Simulation summary

We ran PET-OMat-S (machine-learned potential) on Au2Zn (Cmc21, No. 36) and found that its volume of the unit cell (12 atoms) is 208.0 Å³.
When Al3GaN4 (P63mc) is calculated with PET-OMAD-S (machine-learned potential), the cell volume V (16 atoms) is 171.2 Å³.
When sodalite-type ZnO is calculated with PBE+D3(BJ), the unit cell volume is 179.1 Å³ and the number of formula units Z is 6.
We ran vdW-DF on TlSb2O4Br (P4/mmm) and found that its volume of the conventional unit cell (Z = 1) is 147.0 Å³ and its volume per atom is 18.37 Å³.